DFT results

Task: estimate the DFT (r2SCAN) result for the tantalum ruthenium silicide TaRuSi (Pnma).
Answer: elastic tensor component C11 403 GPa, elastic tensor component C12 196 GPa, elastic tensor component C13 165 GPa, elastic tensor component C22 354 GPa, elastic tensor component C23 210 GPa and elastic tensor component C33 446 GPa